Simulation summary

| formula | symmetry | functional | result |
|---|---|---|---|
| ScPt2Ga | I4/mmm | PET-MAD-S 1.6 (machine-learned potential) | unit cell volume 127.3 Å³; number of atoms in the cell 8 |
| AlInCu$_2$Te$_4$ | I-4 | r2SCAN+rVV10 | unit cell volume 454.2 Å³; number of atoms in the cell 16 |
| Cs3Bi | Fm-3m | PET-MAD-S 1.6+D3(BJ) (machine-learned potential) | unit cell volume (Z = 4) 780.8 Å³ |
| Al$_4$CuPtRh$_2$ | R-3m | PBEsol | unit cell volume (hexagonal axes) 320.8 Å³; number of atoms in the cell 24 |
| InGaAl4N6 | P3m1 | PBEsol | unit cell volume 136.8 Å³; number of formula units Z 1 |
| Zn$_2$Ag$_{10}$La | Fmmm | r2SCAN | unit cell volume 961.5 Å³; number of formula units Z 4 |
| ZrHf$_4$BN$_4$ | I4/m | SCAN+rVV10 | unit cell volume 238.0 Å³; number of formula units Z 2 |
| LiNaRb$_2$Te$_2$ | Pccm | r2SCAN+rVV10 | unit cell volume 411.0 Å³; number of formula units Z 2 |
| SnHgCu$_2$SSe$_3$ | Cm | r2SCAN | unit cell volume 381.3 Å³; number of formula units Z 2; volume per atom 23.83 Å³ |
| rock-salt ZrN | Fm-3m | LDA | unit cell volume 91.77 Å³; number of formula units Z 4; volume per atom 11.47 Å³ |
| Ni$_2$NbHf | P4/nmm | r2SCAN | unit cell volume (24 atoms) 358.6 Å³ |
| As8Se3S9 | P-1 | HSE06+D3 | unit cell volume 855.6 Å³; number of formula units Z 2 |
| MgAg$_2$O$_4$ | P2/m | r2SCAN+rVV10 | unit cell volume (Z = 1) 98.56 Å³; volume per atom 14.08 Å³ |
| Pb4SSeTe2 | C2, no. 5 | PET-OMat-S (machine-learned potential) | unit cell volume 1039 Å³; number of atoms in the cell 32 |
| Rh$_2$BaP$_2$ | I4/mmm | PBE | unit cell volume (10 atoms) 200.2 Å³; volume per atom 20.02 Å³ |
| SrCuScTe3 | Cmcm | r2SCAN+rVV10 | unit cell volume (24 atoms) 659.8 Å³ |
| Hf$_3$S$_5$Se | Cm | HSE06+D3 | unit cell volume 418.8 Å³; number of atoms in the cell 18; volume per atom 23.27 Å³ |
| Cs$_5$HBr$_3$F | Cm | SevenNet-l3i5 (machine-learned potential) | unit cell volume (Z = 2) 860.0 Å³ |
| EuPtAs | I41md | r2SCAN | unit cell volume (12 atoms) 266.2 Å³ |
| HfTiNbN3 | P3m1 | LDA | unit cell volume 61.30 Å³; number of atoms in the cell 6 |
| NbMoB3 | Cmcm | r2SCAN | unit cell volume 193.2 Å³; number of formula units Z 4 |
| Ca$_3$KSiCl$_3$ | Pm-3m | HSEsol | unit cell volume 207.6 Å³; number of atoms in the cell 8; volume per atom 25.95 Å³ |
| MgSnS2 | Cmc21 | HSE06+D3 | unit cell volume 372.8 Å³; number of atoms in the cell 16; volume per atom 23.30 Å³ |
| OsYRb$_2$O$_6$ | Fm-3m | r2SCAN | unit cell volume 574.4 Å³; number of atoms in the cell 40; volume per atom 14.36 Å³ |